{"compound": "In4SbP3", "space_group": "P-4m2", "method": "G0W0@r2SCAN (with r2SCAN's spin-orbit coupling added)", "calculated minimum direct band gap (G0W0+SOC) [eV]": 0.59, "calculated difference between the direct and fundamental band gaps (G0W0+SOC) [eV]": 0.00}
{"compound": "perovskite CaPbO3", "method": "G0W0@r2SCAN (with r2SCAN's spin-orbit coupling added)", "calculated minimum direct band gap (G0W0+SOC) [eV]": 1.92, "calculated difference between the direct and fundamental band gaps (G0W0+SOC) [eV]": 0.00}
{"compound": "CaPbF4", "space_group": "P4/mmm", "method": "G0W0@r2SCAN (with r2SCAN's spin-orbit coupling added)", "calculated minimum direct band gap (G0W0+SOC) [eV]": 7.43, "calculated difference between the direct and fundamental band gaps (G0W0+SOC) [eV]": 0.52}
{"compound": "theta-Al2O3", "space_group": "C2/m", "method": "G0W0@r2SCAN", "calculated minimum direct band gap (G0W0+SOC) [eV]": 8.44, "calculated difference between the direct and fundamental band gaps (G0W0+SOC) [eV]": 0.37}
{"compound": "MgBeTeS", "space_group": "R3m", "method": "G0W0@r2SCAN (with r2SCAN's spin-orbit coupling added)", "calculated minimum direct band gap (G0W0+SOC) [eV]": 3.78, "calculated difference between the direct and fundamental band gaps (G0W0+SOC) [eV]": 0.35}
{"compound": "rhombohedral CsGeBr3", "method": "G0W0@r2SCAN (with r2SCAN's spin-orbit coupling added)", "calculated minimum direct band gap (G0W0+SOC) [eV]": 1.94, "calculated difference between the direct and fundamental band gaps (G0W0+SOC) [eV]": 0.00}
{"compound": "β-quartz GeO2", "space_group": "P6222", "method": "G0W0@r2SCAN (with r2SCAN's spin-orbit coupling added)", "calculated minimum direct band gap (G0W0+SOC) [eV]": 6.88, "calculated difference between the direct and fundamental band gaps (G0W0+SOC) [eV]": 0.07}
{"compound": "Li2SnSiS4", "space_group": "I-42m", "method": "G0W0@r2SCAN (with r2SCAN's spin-orbit coupling added)", "calculated minimum direct band gap (G0W0+SOC) [eV]": 2.73, "calculated difference between the direct and fundamental band gaps (G0W0+SOC) [eV]": 0.03}
{"compound": "Ag2Hg2SiSe3S2", "space_group": "C2", "method": "G0W0@r2SCAN (with r2SCAN's spin-orbit coupling added)", "calculated minimum direct band gap (G0W0+SOC) [eV]": 1.36, "calculated difference between the direct and fundamental band gaps (G0W0+SOC) [eV]": 0.07}
{"compound": "YI3", "space_group": "R-3c", "method": "G0W0@r2SCAN (with r2SCAN's spin-orbit coupling added)", "calculated minimum direct band gap (G0W0+SOC) [eV]": 4.27, "calculated difference between the direct and fundamental band gaps (G0W0+SOC) [eV]": 0.11}
{"compound": "Zn2InAsTe2", "space_group": "Imm2", "method": "G0W0@r2SCAN (with r2SCAN's spin-orbit coupling added)", "calculated minimum direct band gap (G0W0+SOC) [eV]": 1.49, "calculated difference between the direct and fundamental band gaps (G0W0+SOC) [eV]": 0.00}
{"compound": "BaHgO2", "space_group": "R-3m", "method": "G0W0@r2SCAN (with r2SCAN's spin-orbit coupling added)", "calculated minimum direct band gap (G0W0+SOC) [eV]": 4.62, "calculated difference between the direct and fundamental band gaps (G0W0+SOC) [eV]": 0.00}
{"compound": "BaBi2O(BO3)2", "space_group": "P63/m", "method": "G0W0@r2SCAN (with r2SCAN's spin-orbit coupling added)", "calculated minimum direct band gap (G0W0+SOC) [eV]": 4.57, "calculated difference between the direct and fundamental band gaps (G0W0+SOC) [eV]": 0.00}